Simulation summary

r2SCAN+rVV10 run on a-Si50N34H16 (at.%, density 2.310 g/cm³) (remark: a learned potential made the glass) finished: Young's modulus = 124.244 GPa, mean coordination = 3.571, mean bond length = 1.941 Å, formation energy = -0.526 eV/atom, pressure = -1.812 GPa
r2SCAN+rVV10 run on amorphous Si31B26C25H18 at 1.835 g/cm³ (remark: a learned potential made the glass) finished: Young's modulus = 90.230 GPa, mean bond length = 1.916 Å, formation energy = 0.266 eV/atom, pressure = -2.921 GPa
r2SCAN+rVV10 run on a-B67C6H27 (at.%, density 2.210 g/cm³) (remark: a learned potential made the glass) finished: Young's modulus = 286.612 GPa, mean coordination = 5.907, mean bond length = 1.743 Å, formation energy = 0.196 eV/atom, pressure = 15.767 GPa
r2SCAN+rVV10 run on a-B55H45 (at.%, density 1.864 g/cm³) (remark: a learned potential made the glass) finished: Young's modulus = 162.662 GPa, mean coordination = 6.302, mean bond length = 1.755 Å, formation energy = 0.104 eV/atom, pressure = 20.832 GPa